Computed values

HSE06 + SOC gives Bi2 Ca2 Se1 Sr2 [I4/mmm, tetragonal] a undoped conductivity over relaxation time (a, 300 K) of 4.5e-05 ×10¹⁸ per Ω m s, a undoped conductivity over relaxation time (a, 600 K) of 0.014 ×10¹⁸ per Ω m s, a undoped conductivity over relaxation time (a, 900 K) of 0.13 ×10¹⁸ per Ω m s and a undoped conductivity over relaxation time (c, 300 K) of 6.1e-05 ×10¹⁸ per Ω m s. r²SCAN + SOC gives C3 Ca3 N3 Rh1 [P6_3/m, hexagonal] (remark: The undoped crystal's own electrons and holes change the coefficient by 10 μV/K or more up to 10¹⁸ per cm³ at 600 K and up to 10¹⁹ at 900 K, and the second set's often at heavier doping and lower temperature too. Those values, of which some even have their sign reversed, hang on the gap, and on giving electrons and holes the same relaxation time. r2SCAN usually makes a gap too narrow. HSE06 gives these bands a gap of 1.29 eV) a undoped conductivity over relaxation time (a, 600 K) of 0.0055 ×10¹⁸ per Ω m s, a undoped conductivity over relaxation time (a, 900 K) of 0.13 ×10¹⁸ per Ω m s, a undoped conductivity over relaxation time (c, 600 K) of 0.0024 ×10¹⁸ per Ω m s and a undoped conductivity over relaxation time (c, 900 K) of 0.054 ×10¹⁸ per Ω m s. HSE06 + SOC gives YAuGe [P63mc] a undoped conductivity over relaxation time (a, 300 K) of 36 ×10¹⁸ per Ω m s, a undoped conductivity over relaxation time (a, 600 K) of 41 ×10¹⁸ per Ω m s, a undoped conductivity over relaxation time (a, 900 K) of 47 ×10¹⁸ per Ω m s, a undoped conductivity over relaxation time (c, 300 K) of 14 ×10¹⁸ per Ω m s, a undoped conductivity over relaxation time (c, 600 K) of 16 ×10¹⁸ per Ω m s and a undoped conductivity over relaxation time (c, 900 K) of 21 ×10¹⁸ per Ω m s. HSE06 + SOC predicts that BaMg2P2 [P-3m1] has a undoped conductivity over relaxation time (900 K) of 0.00025 ×10¹⁸ per Ω m s. r²SCAN + SOC predicts that CuPt2S4 [P2/m] (remark: The undoped crystal's own electrons and holes change the coefficient by 10 μV/K or more up to 10¹⁹ per cm³ at 600 K and up to 10²⁰ at 900 K, and the second set's often at heavier doping and lower temperature too. Those values, of which some even have their sign reversed, hang on the gap, and on giving electrons and holes the same relaxation time. r2SCAN usually makes a gap too narrow. HSE06 gives these bands a gap of 0.98 eV) has a undoped conductivity over relaxation time (best conducting, 300 K) of 0.0033 ×10¹⁸ per Ω m s, a undoped conductivity over relaxation time (best conducting, 600 K) of 0.30 ×10¹⁸ per Ω m s, a undoped conductivity over relaxation time (best conducting, 900 K) of 2.0 ×10¹⁸ per Ω m s, a undoped conductivity over relaxation time (second, 300 K) of 0.0022 ×10¹⁸ per Ω m s, a undoped conductivity over relaxation time (second, 600 K) of 0.19 ×10¹⁸ per Ω m s and a undoped conductivity over relaxation time (second, 900 K) of 1.2 ×10¹⁸ per Ω m s. r²SCAN + SOC predicts that O11 Zr6 [Pmm2, orthorhombic] (remark: The undoped crystal's own electrons and holes change the coefficient by 10 μV/K or more up to 10¹⁸ per cm³ at 600 K and up to 10¹⁹ at 900 K, and the second set's often at heavier doping and lower temperature too. Those values hang on the gap, and on giving electrons and holes the same relaxation time. r2SCAN usually makes a gap too narrow. HSE06 gives these bands a gap of 1.15 eV) has a undoped conductivity over relaxation time (a, 600 K) of 0.019 ×10¹⁸ per Ω m s, a undoped conductivity over relaxation time (a, 900 K) of 0.24 ×10¹⁸ per Ω m s, a undoped conductivity over relaxation time (b, 600 K) of 0.011 ×10¹⁸ per Ω m s, a undoped conductivity over relaxation time (b, 900 K) of 0.15 ×10¹⁸ per Ω m s, a undoped conductivity over relaxation time (c, 600 K) of 3.1e-06 ×10¹⁸ per Ω m s and a undoped conductivity over relaxation time (c, 900 K) of 4.4e-05 ×10¹⁸ per Ω m s. r²SCAN + SOC gives MoCoB [Pnma] (remark: The undoped crystal's own electrons and holes change the coefficient by 10 μV/K or more up to 10²¹ per cm³ at 300 K, up to 10²¹ at 600 K and up to 10²¹ at 900 K, and the second set's often at heavier doping and lower temperature too. Those values hang on the overlap, and on giving electrons and holes the same relaxation time. r2SCAN can close a real gap. HSE06 gives these bands no gap) a undoped conductivity over relaxation time (300 K) of 73 ×10¹⁸ per Ω m s, a undoped conductivity over relaxation time (600 K) of 83 ×10¹⁸ per Ω m s and a undoped conductivity over relaxation time (900 K) of 94 ×10¹⁸ per Ω m s. r²SCAN + SOC predicts that Ag2 Ba1 Se2 Si1 Te2 [C2, monoclinic] (remark: The undoped crystal's own electrons and holes change the coefficient by 10 μV/K or more up to 10¹⁸ per cm³ at 600 K and up to 10¹⁹ at 900 K, and the second set's often at heavier doping and lower temperature too. Those values hang on the gap, and on giving electrons and holes the same relaxation time. r2SCAN usually makes a gap too narrow. HSE06 gives these bands a gap of 0.93 eV) has a undoped conductivity over relaxation time (third, 300 K) of 2.9e-05 ×10¹⁸ per Ω m s, a undoped conductivity over relaxation time (third, 600 K) of 0.013 ×10¹⁸ per Ω m s and a undoped conductivity over relaxation time (third, 900 K) of 0.13 ×10¹⁸ per Ω m s. HSE06 + SOC gives Bi1 Pd2 Y1 [Fm-3m, cubic] a undoped conductivity over relaxation time (300 K) of 120 ×10¹⁸ per Ω m s, a undoped conductivity over relaxation time (600 K) of 130 ×10¹⁸ per Ω m s and a undoped conductivity over relaxation time (900 K) of 150 ×10¹⁸ per Ω m s. r²SCAN + SOC gives Ag1 Nb3 O8 [Ibam, orthorhombic] a undoped conductivity over relaxation time (a, 900 K) of 0.00016 ×10¹⁸ per Ω m s, a undoped conductivity over relaxation time (b, 900 K) of 0.00012 ×10¹⁸ per Ω m s and a undoped conductivity over relaxation time (c, 900 K) of 7.3e-05 ×10¹⁸ per Ω m s. HSE06 + SOC gives S6 Sn1 Te2 [C2/m, monoclinic] a undoped conductivity over relaxation time (600 K) of 0.00022 ×10¹⁸ per Ω m s and a undoped conductivity over relaxation time (900 K) of 0.014 ×10¹⁸ per Ω m s. r²SCAN + SOC gives CsCu3O2 [P-3m1] a undoped conductivity over relaxation time (a, 900 K) of 0.00039 ×10¹⁸ per Ω m s and a undoped conductivity over relaxation time (c, 900 K) of 0.00011 ×10¹⁸ per Ω m s. HSE06 + SOC gives Ge2 Li7 [Cmmm, orthorhombic] a undoped conductivity over relaxation time (a, 300 K) of 98 ×10¹⁸ per Ω m s, a undoped conductivity over relaxation time (a, 600 K) of 97 ×10¹⁸ per Ω m s, a undoped conductivity over relaxation time (a, 900 K) of 95 ×10¹⁸ per Ω m s, a undoped conductivity over relaxation time (b, 300 K) of 26 ×10¹⁸ per Ω m s, a undoped conductivity over relaxation time (b, 600 K) of 26 ×10¹⁸ per Ω m s and a undoped conductivity over relaxation time (b, 900 K) of 27 ×10¹⁸ per Ω m s. HSE06 + SOC predicts that gray As [R-3m, rhombohedral] has a undoped conductivity over relaxation time (a, 300 K) of 130 ×10¹⁸ per Ω m s, a undoped conductivity over relaxation time (a, 600 K) of 130 ×10¹⁸ per Ω m s, a undoped conductivity over relaxation time (a, 900 K) of 140 ×10¹⁸ per Ω m s, a undoped conductivity over relaxation time (c, 300 K) of 110 ×10¹⁸ per Ω m s, a undoped conductivity over relaxation time (c, 600 K) of 110 ×10¹⁸ per Ω m s and a undoped conductivity over relaxation time (c, 900 K) of 110 ×10¹⁸ per Ω m s. HSE06 + SOC predicts that monoclinic GaTe [C2/m] has a undoped conductivity over relaxation time (900 K) of 0.00039 ×10¹⁸ per Ω m s. r²SCAN + SOC predicts that Sn3Se2S2 [C2/m] (remark: The undoped crystal's own electrons and holes change the coefficient by 10 μV/K or more up to 10¹⁸ per cm³ at 600 K and up to 10¹⁹ at 900 K, and the second set's often at heavier doping and lower temperature too. Those values, of which some even have their sign reversed, hang on the gap, and on giving electrons and holes the same relaxation time. r2SCAN usually makes a gap too narrow. HSE06 gives these bands a gap of 0.94 eV) has a undoped conductivity over relaxation time (best conducting, 300 K) of 2.5e-05 ×10¹⁸ per Ω m s, a undoped conductivity over relaxation time (best conducting, 600 K) of 0.023 ×10¹⁸ per Ω m s, a undoped conductivity over relaxation time (best conducting, 900 K) of 0.29 ×10¹⁸ per Ω m s, a undoped conductivity over relaxation time (second, 300 K) of 2.1e-05 ×10¹⁸ per Ω m s, a undoped conductivity over relaxation time (second, 600 K) of 0.019 ×10¹⁸ per Ω m s and a undoped conductivity over relaxation time (second, 900 K) of 0.22 ×10¹⁸ per Ω m s. r²SCAN + SOC predicts that BeAlB [F-43m] (remark: The undoped crystal's own electrons and holes change the coefficient by 10 μV/K or more up to 10²⁰ per cm³ at 300 K, up to 10²⁰ at 600 K and up to 10²⁰ at 900 K, and the second set's often at heavier doping and lower temperature too. Those values hang on the gap, and on giving electrons and holes the same relaxation time. r2SCAN can close a real gap. HSE06 gives these bands a gap of 0.24 eV) has a undoped conductivity over relaxation time (300 K) of 3.4 ×10¹⁸ per Ω m s, a undoped conductivity over relaxation time (600 K) of 9.1 ×10¹⁸ per Ω m s and a undoped conductivity over relaxation time (900 K) of 16 ×10¹⁸ per Ω m s. HSE06 + SOC gives Ag1 Cu1 Sn1 Te4 Zn1 [I-4, tetragonal] a undoped conductivity over relaxation time (a, 300 K) of 0.0085 ×10¹⁸ per Ω m s, a undoped conductivity over relaxation time (a, 600 K) of 0.32 ×10¹⁸ per Ω m s, a undoped conductivity over relaxation time (a, 900 K) of 1.4 ×10¹⁸ per Ω m s, a undoped conductivity over relaxation time (c, 300 K) of 0.0072 ×10¹⁸ per Ω m s, a undoped conductivity over relaxation time (c, 600 K) of 0.26 ×10¹⁸ per Ω m s and a undoped conductivity over relaxation time (c, 900 K) of 1.1 ×10¹⁸ per Ω m s. r²SCAN + SOC predicts that In2 Si1 Te1 [I-42d, tetragonal] (remark: The undoped crystal's own electrons and holes change the coefficient by 10 μV/K or more up to 10¹⁸ per cm³ at 900 K, and the second set's often at heavier doping and lower temperature too. Those values hang on the gap, and on giving electrons and holes the same relaxation time. r2SCAN usually makes a gap too narrow. HSE06 gives these bands a gap of 0.98 eV) has a undoped conductivity over relaxation time (600 K) of 0.0021 ×10¹⁸ per Ω m s and a undoped conductivity over relaxation time (900 K) of 0.045 ×10¹⁸ per Ω m s. HSE06 + SOC predicts that BiAsSe3 [P21/m] has a undoped conductivity over relaxation time (600 K) of 0.0097 ×10¹⁸ per Ω m s and a undoped conductivity over relaxation time (900 K) of 0.15 ×10¹⁸ per Ω m s. r²SCAN + SOC gives arsenopyrite-type RuSbTe [P2_1/c, monoclinic] (remark: The undoped crystal's own electrons and holes change the coefficient by 10 μV/K or more up to 10¹⁸ per cm³ at 600 K and up to 10¹⁹ at 900 K, and the second set's often at heavier doping and lower temperature too. Those values hang on the gap, and on giving electrons and holes the same relaxation time. r2SCAN usually makes a gap too narrow. HSE06 gives these bands a gap of 1.05 eV) a undoped conductivity over relaxation time (600 K) of 0.011 ×10¹⁸ per Ω m s and a undoped conductivity over relaxation time (900 K) of 0.18 ×10¹⁸ per Ω m s. r²SCAN + SOC predicts that Ag1 Ba1 Se3 Y1 [Cmcm, orthorhombic] has a undoped conductivity over relaxation time (a, 900 K) of 0.00045 ×10¹⁸ per Ω m s, a undoped conductivity over relaxation time (b, 900 K) of 0.00019 ×10¹⁸ per Ω m s and a undoped conductivity over relaxation time (c, 900 K) of 0.00021 ×10¹⁸ per Ω m s. r²SCAN + SOC predicts that Ba1 Cu1 Sc1 Se3 [Cmcm, orthorhombic] (remark: The undoped crystal's own electrons and holes change the coefficient by 10 μV/K or more up to 10¹⁸ per cm³ at 900 K, and the second set's often at heavier doping and lower temperature too. Those values hang on the gap, and on giving electrons and holes the same relaxation time. r2SCAN usually makes a gap too narrow. HSE06 gives these bands a gap of 1.37 eV) has a undoped conductivity over relaxation time (600 K) of 0.0013 ×10¹⁸ per Ω m s and a undoped conductivity over relaxation time (900 K) of 0.035 ×10¹⁸ per Ω m s. HSE06 + SOC predicts that ordered CdTe0.25Se0.75 [R3m, rhombohedral] has a undoped conductivity over relaxation time (a, 600 K) of 0.0068 ×10¹⁸ per Ω m s, a undoped conductivity over relaxation time (a, 900 K) of 0.085 ×10¹⁸ per Ω m s, a undoped conductivity over relaxation time (c, 600 K) of 0.0047 ×10¹⁸ per Ω m s and a undoped conductivity over relaxation time (c, 900 K) of 0.061 ×10¹⁸ per Ω m s. HSE06 + SOC predicts that Bi1 Se3 Y1 [P2_1/m, monoclinic] has a undoped conductivity over relaxation time (600 K) of 0.00019 ×10¹⁸ per Ω m s and a undoped conductivity over relaxation time (900 K) of 0.0092 ×10¹⁸ per Ω m s. r²SCAN + SOC gives Cu1 K1 O1 [I4/mmm, tetragonal] (remark: The undoped crystal's own electrons and holes change the coefficient by 10 μV/K or more up to 10¹⁸ per cm³ at 900 K, and the second set's often at heavier doping and lower temperature too. Those values hang on the gap, and on giving electrons and holes the same relaxation time. r2SCAN usually makes a gap too narrow; The holes are so heavy that they may hop rather than move in bands, which the calculation assumes) a undoped conductivity over relaxation time (900 K) of 0.00080 ×10¹⁸ per Ω m s. HSE06 + SOC predicts that S2 Ti1 [R-3m, rhombohedral] has a undoped conductivity over relaxation time (300 K) of 3.1e-05 ×10¹⁸ per Ω m s, a undoped conductivity over relaxation time (600 K) of 0.035 ×10¹⁸ per Ω m s and a undoped conductivity over relaxation time (900 K) of 0.47 ×10¹⁸ per Ω m s. r²SCAN + SOC predicts that In1 La1 Se2 [Amm2, orthorhombic] (remark: The undoped crystal's own electrons and holes change the coefficient by 10 μV/K or more up to 10¹⁸ per cm³ at 300 K, up to 10¹⁹ at 600 K and up to 10²⁰ at 900 K, and the second set's often at heavier doping and lower temperature too. Those values hang on the gap, and on giving electrons and holes the same relaxation time. r2SCAN usually makes a gap too narrow. HSE06 gives these bands a gap of 0.32 eV) has a undoped conductivity over relaxation time (300 K) of 0.050 ×10¹⁸ per Ω m s, a undoped conductivity over relaxation time (600 K) of 0.84 ×10¹⁸ per Ω m s and a undoped conductivity over relaxation time (900 K) of 2.7 ×10¹⁸ per Ω m s. HSE06 + SOC predicts that Ba1 Ge1 [Cmcm, orthorhombic] has a undoped conductivity over relaxation time (300 K) of 73 ×10¹⁸ per Ω m s, a undoped conductivity over relaxation time (600 K) of 76 ×10¹⁸ per Ω m s and a undoped conductivity over relaxation time (900 K) of 80 ×10¹⁸ per Ω m s. r²SCAN + SOC gives Bi1 O4 Y1 [I4_1/a, tetragonal] (remark: The undoped crystal's own electrons and holes change the coefficient by 10 μV/K or more up to 10¹⁸ per cm³ at 900 K, and the second set's often at heavier doping and lower temperature too. Those values hang on the gap, and on giving electrons and holes the same relaxation time. r2SCAN usually makes a gap too narrow. HSE06 gives these bands a gap of 2.52 eV) a undoped conductivity over relaxation time (a, 900 K) of 0.0023 ×10¹⁸ per Ω m s and a undoped conductivity over relaxation time (c, 900 K) of 0.0020 ×10¹⁸ per Ω m s. HSE06 + SOC gives Se2 Te1 [R-3m, rhombohedral] a undoped conductivity over relaxation time (300 K) of 0.016 ×10¹⁸ per Ω m s, a undoped conductivity over relaxation time (600 K) of 0.44 ×10¹⁸ per Ω m s and a undoped conductivity over relaxation time (900 K) of 1.6 ×10¹⁸ per Ω m s. r²SCAN + SOC predicts that As2 Mg1 Zn2 [P-3m1, trigonal] (remark: The undoped crystal's own electrons and holes change the coefficient by 10 μV/K or more up to 10¹⁹ per cm³ at 600 K and up to 10²⁰ at 900 K, and the second set's often at heavier doping and lower temperature too. Those values, of which some even have their sign reversed, hang on the gap, and on giving electrons and holes the same relaxation time. r2SCAN usually makes a gap too narrow. HSE06 gives these bands a gap of 0.58 eV) has a undoped conductivity over relaxation time (a, 300 K) of 0.0012 ×10¹⁸ per Ω m s, a undoped conductivity over relaxation time (a, 600 K) of 0.17 ×10¹⁸ per Ω m s, a undoped conductivity over relaxation time (a, 900 K) of 1.2 ×10¹⁸ per Ω m s, a undoped conductivity over relaxation time (c, 300 K) of 0.0012 ×10¹⁸ per Ω m s, a undoped conductivity over relaxation time (c, 600 K) of 0.18 ×10¹⁸ per Ω m s and a undoped conductivity over relaxation time (c, 900 K) of 1.2 ×10¹⁸ per Ω m s.